Computed values

CsFeTe₂ (I-4m2)
functional: r²SCAN+rVV10
total magnetic moment: 0.00 μB/formula unit

BaCaH₆Li₂ (Cm)
functional: DFT (PBEsol)
total spin moment: 0.00 μB per formula unit

C₂GeTa₃ (P6₃/mmc)
functional: r2SCAN meta-GGA
net moment per formula unit: 0.00 μB

KAlSi (P4/nmm)
functional: r²SCAN+rVV10
net moment per formula unit: 0.00 μB

LiNbRu2 (Fm-3m)
functional: r2SCAN meta-GGA
total magnetic moment per formula unit: 0.00 μB

CuMgO₄Zn₂ (I-42m)
functional: r2SCAN meta-GGA
remark: another spin order may be lower
magnetic moment per formula unit: 1.00 μB

Ag₃As₄Eu₄In (P-6m2)
functional: DFT-LDA
remark: another spin order may be lower
total magnetic moment: 27.51 μB/formula unit

CoGeTh (Pnma)
functional: r2SCAN meta-GGA
total magnetic moment per formula unit: 0.95 μB

CaRu2Si2 (I4/mmm)
functional: DFT (PBE)
total spin moment per formula unit: 0.00 μB

SrCrSi4O10 (P4/ncc)
functional: r²SCAN+U
total spin moment per formula unit: 0.00 μB

Cu₃NiPt₄ (P4/mmm)
functional: DFT (PBEsol)
remark: another spin order may be lower
total magnetic moment: 1.47 μB per formula unit

Ag₄Fe₃Pd₃Pt₂ (P2/m)
functional: DFT (PBEsol)
remark: not the ground state
total magnetic moment: 11.49 μB per formula unit

FeO2H (Pnnm)
functional: r2SCAN meta-GGA
net moment: 0.00 μB/formula unit

NiSiTi (P-62m)
functional: r2SCAN meta-GGA
remark: the magnetic order is undecided
magnetic moment: 0.15 μB/formula unit

eta-AuSn4 (Ccce)
functional: r²SCAN+rVV10
net moment per formula unit: 0.00 μB

Cu₂Ir₂Ni (C2/m)
functional: DFT (PBEsol)
remark: doubtful: it relaxed to a cell whose proportions differ from the given one's by over 8%
magnetic moment: 0.16 μB/formula unit

Ag₂CuPSe₄ (I-4)
functional: HSE06+D3
total magnetic moment per formula unit: 0.00 μB

Li2AuSn (F-43m)
functional: r2SCAN meta-GGA
total spin moment: 0.00 μB per formula unit

BaLiSb (P6₃/mmc)
functional: r2SCAN meta-GGA
net magnetic moment: 0.00 μB per formula unit

Fe₂SeTe (P4mm)
functional: rev-vdW-DF2
remark: other calculations of this phase find no net moment
total magnetic moment: 3.50 μB per formula unit

rutile-type ZrO2 (P42/mnm)
functional: HSE06 hybrid DFT
total magnetic moment per formula unit: 0.00 μB

CaCl₅Mn (C2/c)
functional: HSE06 hybrid DFT
remark: another spin order may be lower
net moment: 4.00 μB/formula unit

CoIr₂PdY₂ (C2/m)
functional: HISS
remark: not the ground state
net moment: 2.48 μB/formula unit

Ag₂CoS₃Zn (Ima2)
functional: r²SCAN+rVV10
net moment: 0.00 μB/formula unit

Sc4Ni3Al5 (Pm)
functional: DFT (PBE)
total spin moment: 0.00 μB/formula unit

In₃PTe₃ (Pmn2₁)
functional: r2SCAN meta-GGA
magnetic moment per formula unit: 0.00 μB

Co5Pd (P-3m1)
functional: LAK
net magnetisation: 9.78 μB per formula unit

FeO₂Tl (R-3c)
functional: r2SCAN meta-GGA
total magnetic moment: 0.00 μB/formula unit

Cu3Au-type CdPt₃
functional: r2SCAN meta-GGA
magnetic moment: 0.00 μB per formula unit

Cs3CdTe3 (C2/m)
functional: r²SCAN+rVV10
total magnetic moment per formula unit: 0.00 μB

half-Heusler BiDyPt
functional: DFT (PBE)
remark: other calculations of this phase find no net moment
magnetic moment: 4.82 μB/formula unit

O₂PbSV (P4/mmm)
functional: r2SCAN meta-GGA
remark: another spin order may be lower
net moment per formula unit: 1.04 μB